* Hf4ZrRh in P4/mmm: PBEsol frequency of the lowest Γ-point optical mode (negative values denote imaginary frequencies) 52.80 1/cm, phonon-limited in-plane resistivity ρ$_{ab}$ at room temperature 39.69 μΩ·cm, ρ$_{ph}$(300 K) along c 81.23 μΩ·cm, electron-phonon mass enhancement parameter λ 0.740, electron mean free path at room temperature 2.635 nm
* Ba2IrO4 in I4/mmm, +1.2% shear strain between [100] and [001]: r2SCAN frequency of the lowest Γ-point optical mode (negative values denote imaginary frequencies) 95.86 1/cm